First-principles data

1. CrFe2Rh9 (space group P4/mmm): r2SCAN with spin–orbit coupling spin magnetisation 0.49 T